Computed values

formula; space group; method; result
ZnSiO3; No. 161; DFT-PBEsol; "unit cell volume (hexagonal axes) 253.2 Å³; number of atoms in the cell 30; volume per atom 8.439 Å³"
MgCd2S2Se; No. 156; DFT-PBEsol; "unit-cell volume 151.2 Å³; number of atoms in the cell 6; volume per atom 25.21 Å³"
Pt2Cu; No. 164; EAM (force field); unit cell volume (Z = 1) 41.06 Å³
CsKMn3Al2O9; No. 63; r2SCAN+U; "volume of the conventional unit cell 833.9 Å³; number of formula units Z 4"
Na5GdMo4O16; No. 88; r2SCAN+U; unit cell volume (104 atoms) 1486 Å³
LaAu3Al2; No. 191; DFT-PBE; "unit cell volume 122.9 Å³; number of formula units Z 1; volume per atom 20.49 Å³"
VW3CN3; No. 38; DFT-PBEsol; "cell volume V 155.5 Å³; number of atoms in the cell 16; volume per atom 9.718 Å³"
Rb2CdP2O6; R-3m; DFT-r2SCAN; "unit-cell volume (hexagonal axes) 499.3 Å³; number of formula units Z 3; volume per atom 15.13 Å³"
TlCuMgSe2; No. 119; DFT-r2SCAN; "volume of the conventional unit cell 237.0 Å³; number of formula units Z 2"
ZnGa2SiO6; No. 129; DFT-r2SCAN; conventional cell volume (20 atoms) 257.2 Å³
La2Pt4Al3Si; No. 115; PET-OMat-S (machine-learned potential); "conventional cell volume 193.8 Å³; number of atoms in the cell 10"
ScGaO3; Pna21; r2SCAN+rVV10; "unit cell volume 448.8 Å³; number of atoms in the cell 40; volume per atom 11.22 Å³"
Hf3TiO8; No. 115; DFT-PBEsol; "conventional cell volume 126.3 Å³; number of formula units Z 1; volume per atom 10.52 Å³"
SrCu2O3; Cmmm; HSE12s; unit cell volume (12 atoms) 157.5 Å³
FrBa2BiAt2; No. 164; r2SCAN+rVV10; "unit cell volume 310.9 Å³; number of atoms in the cell 6"
TaPt2Se3Te3; Cm; rVV10; "volume of the unit cell (Z = 2) 465.5 Å³; volume per atom 25.86 Å³"
MoPt5; No. 65; DFT-r2SCAN; "volume of the conventional unit cell 183.2 Å³; number of atoms in the cell 12"
Mn3Si3B2O12; No. 230; r2SCAN+U; cell volume (160 atoms) 1419 Å³
Ni; No. 229; DFT (LDA); unit cell volume (2 atoms) 20.26 Å³
ordered CuCNSe0.25S0.75; No. 8; DFT-HSE06; unit cell volume (32 atoms) 595.0 Å³
ZrGeSi2O8; No. 5; rigid-ion Morse (force field); "unit cell volume (24 atoms) 386.5 Å³; volume per atom 16.10 Å³"
TaCu2; No. 63; PET-OMat-S (machine-learned potential); cell volume V (Z = 4) 168.8 Å³
Ca2ScBiO6; No. 225; DFT-PBEsol; "unit cell volume 542.4 Å³; number of atoms in the cell 40; volume per atom 13.56 Å³"
ordered Ti0.75Zr0.25O2; No. 38; SevenNet-l3i5 (machine-learned potential); "cell volume 315.5 Å³; number of atoms in the cell 24"